Calculated properties

(N2H6)Br2·2H2O (P2_1/c, No. 14) by r2SCAN+rVV10 -> calculated electronic band gap 5.0 eV
B4 N3 P1 (Cm, No. 8) by evGW0@r2SCAN -> calculated electronic band gap 2.0 eV